{"compound": "La12YSn3", "space_group": "P4/mmm", "method": "DFT-r2SCAN", "energy of formation [eV per atom]": -0.39}
{"compound": "TaCl4", "space_group": "C2/m", "method": "r²SCAN+D3", "energy of formation [eV per atom]": -1.61, "observed": "formation enthalpy -705 kJ/mol (monoclinic, 298 K)"}
{"compound": "Cs2HfS3", "space_group": "Cmcm", "method": "r²SCAN+rVV10 shifted to the HSE06 gap", "refractive index at long wavelengths": 2.08, "electronic permittivity": 4.32, "refractive index at 589 nm": 2.19, "birefringence at long wavelengths": 0.110, "birefringence at 589 nm": 0.186, "Abbe number": 11}
{"compound": "MgSc5O8", "space_group": "R-3m", "method": "DFT-r2SCAN", "energy of formation [eV per atom]": -3.54}
{"compound": "Ba12Cl5F19", "space_group": "P-62m", "method": "DFT-r2SCAN", "nearest neighbours (Ba–F) [Å]": 2.51, "nearest neighbours (Ba–Cl) [Å]": 3.32}
{"compound": "MoCrSb4", "space_group": "Cm", "system": "(001) biaxial strain, ε = -1.2%", "method": "DFT-HSE06", "net moment [μB per atom]": 0.00}
{"compound": "sodium octafluorotantalate (Na3TaF8)", "space_group": "C2/c", "method": "r²SCAN+SOC", "valence spin splitting [meV]": 0.00, "valence spin splitting coefficient α [eV Å]": 0.00, "conduction spin splitting [meV]": 0.00, "conduction spin splitting coefficient α [eV Å]": 0.00}
{"compound": "Zn2AsI", "space_group": "I-42d", "system": "substitutional lithium impurity at the zinc site", "method": "r²SCAN+rVV10, against HSE06's band edges", "defect's acceptor level, above the valence-band top [eV]": 0.70, "defect's deepest level, from the nearer band edge [eV]": 0.70, "peak energy of the acceptor's emission [eV]": 1.12, "defect's classical barrier to capture [eV]": 0.66}
{"compound": "HfGeSi2O8", "space_group": "Immm", "method": "DFT-HSE06", "mean electron mass [electron masses]": 0.40}
{"compound": "MoFeRh2", "space_group": "I4/mmm", "method": "DFT-r2SCAN", "mean Bader charge (Mo) [e]": 0.83, "mean Bader charge (Fe) [e]": 0.44, "mean Bader charge (Rh) [e]": -0.63}
{"compound": "HfNiGe", "space_group": "Pnma", "method": "DFT-HSE06", "calculated band gap [eV]": 0.00}
{"compound": "tantalum pentoxide (Ta2O5)", "space_group": "Pmmn", "method": "DFT-r2SCAN", "hole mass (along c) [m_e]": 1.3, "hole mass (along a) [m_e]": 2.4, "hole mass (along b) [m_e]": 24}
{"compound": "InTi4Se8", "space_group": "F-43m", "method": "DFT-r2SCAN", "band centre from the valence band top (filled shells, Se 4p) [eV]": -3.23}
{"compound": "ScHf3N4 (110) surface", "space_group": "Pm-3m", "system": "outermost layer half a layer of Hf2N2, subsurface ScHfN2", "method": "DFT-r2SCAN", "outer atoms move out from slab middle (Hf) [Å]": -0.23, "outer atoms move out from slab middle (N) [Å]": -0.09}
{"compound": "rutile TiO2", "space_group": "P42/mnm", "method": "DFT-r2SCAN", "highest mode slope [cm-1/GPa]": 5.3, "highest mode Gruneisen parameter": 1.50, "least Gruneisen parameter of modes from 50 cm-1": -5.0, "bulk modulus [GPa]": 230, "observed": "bulk modulus 217.1 GPa (rutile, isotropic polycrystalline average)"}
{"compound": "NaV(AsO4)(CO3)", "space_group": "P2_1", "method": "r²SCAN+U", "quadrupole coupling size (V) [MHz]": 8.73, "highest NQR line (V) [MHz]": 1.86, "field gradient Vzz (C) [×10²¹ V/m²]": 2.64, "field gradient's asymmetry (C)": 0.72, "field gradient Vzz (As) [×10²¹ V/m²]": 6.70, "field gradient's asymmetry (As)": 0.06}
{"compound": "Nb2Ni2Ir", "space_group": "P4/mbm", "method": "DFT-r2SCAN", "bulk modulus [GPa]": 253}
{"compound": "pyrochlore Hg2Ni2OF6", "system": "temperature: 600 K", "method": "r²SCAN+U", "lattice thermal conductivity [W/(m K)]": 1.9, "isotopically pure lattice thermal conductivity [W/(m K)]": 1.9, "lattice thermal conductivity in 100 nm grains [W/(m K)]": 1.6, "lattice thermal diffusivity [mm²/s]": 0.59, "isochoric heat capacity [MJ/(m³ K)]": 3.15, "heat capacity weighted anharmonic linewidth percent of frequency": 7.2}
{"compound": "zirconium disilicide (ZrSi2)", "space_group": "Cmcm", "system": "(010) surface", "method": "DFT-r2SCAN", "surface energy [J/m²]": 1.85}
{"compound": "C18H14N2O3S", "space_group": "P-1", "method": "r²SCAN+rVV10", "electrons per atom (filled shells, C 2p)": 2.8, "band centre from the valence band top (filled shells, C 2p) [eV]": -5.41, "electrons per atom (filled shells, H 1s)": 0.7, "band centre from the valence band top (filled shells, H 1s) [eV]": -6.35, "electrons per atom (filled shells, O 2p)": 4.7, "band centre from the valence band top (filled shells, O 2p) [eV]": -4.28}
{"compound": "Co25Ru4", "space_group": "I-43m", "method": "DFT-r2SCAN", "net moment [μB per atom]": 1.80}
{"compound": "Hg3ZnS2Te2", "space_group": "P3m1", "system": "(0001)-plane biaxial strain: +2.4%, cell clamped out of plane", "method": "DFT (LDA)", "energy relative to the unstrained cell [meV/atom]": 10.43, "mean in-plane stress, positive in tension [GPa]": 2.678}
{"compound": "EuMgGa3", "space_group": "I-4m2", "method": "DFT-r2SCAN", "reflectance (450 nm) [%]": 56, "reflectance (550 nm) [%]": 55, "reflectance (633 nm) [%]": 53, "reflectance (650 nm) [%]": 53}
{"compound": "BaTiOF4", "space_group": "Pbcm", "system": "Ba 3d5/2 photoelectron line", "method": "DFT-HSE06", "binding energy from the valence band top [eV]": 772.90}
{"compound": "AgSn2Sb", "space_group": "R-3m", "method": "r²SCAN+rVV10", "permittivity at 633 nm (ε1)": -27, "permittivity at 633 nm (ε2)": 25}
{"compound": "AgCNS", "space_group": "C2/c", "system": "+3% shear strain between [010] and [100]", "method": "DFT (LDA)", "energy relative to the unstrained cell [meV/atom]": 1.168, "shear stress [GPa]": 0.784}
{"compound": "KNd2CuS4", "space_group": "Cmcm", "method": "DFT-r2SCAN", "rms displacement along one axis at 298 K (K) [Å]": 0.145, "rms displacement along one axis at 298 K (Nd) [Å]": 0.086, "rms displacement along one axis at 298 K (Cu) [Å]": 0.119, "rms displacement along one axis at 298 K (S) [Å]": 0.097}
{"compound": "cuprorivaite (Egyptian blue)", "system": "(102) surface, outermost layer O, subsurface O and Cu, from the bulk band edges", "method": "DFT-HSE06", "surface ionization energy [eV]": 7.69}
{"compound": "C5H5NOS", "space_group": "Pna2_1", "method": "r²SCAN+rVV10", "quadrupole coupling size (N) [MHz]": 4.11, "highest NQR line (N) [MHz]": 3.19, "field gradient Vzz (S) [×10²¹ V/m²]": 14.7, "field gradient's asymmetry (S)": 0.38, "quadrupole coupling size (S) [MHz]": 24.6, "highest NQR line (S) [MHz]": 12.6}
{"compound": "Au3In2Sn2", "space_group": "C2/m", "method": "DFT-r2SCAN", "unscreened plasma energy of free electrons [eV]": 6.61, "least unscreened plasma energy over polarisations [eV]": 5.22, "lowest plasmon [eV]": 11.50, "plasmonic quality −ε1/ε2 at 633 nm": 0.62, "sunlight absorbed by an opaque piece [%]": 24, "daylight through a 10 nm film [%]": 16}
{"compound": "InGeSe3", "space_group": "P-31m", "system": "temperature: 600 K", "method": "r²SCAN+rVV10", "median free path (heat carriers) [nm]": 24, "median speed (heat carriers) [km/s]": 2.3, "median lifetime (heat carriers) [ps]": 8.6}
{"compound": "barium dodecahydro-closo-dodecaborate (BaB12H12)", "space_group": "P31c", "method": "DFT-r2SCAN", "volume [Å³ per atom]": 10.8}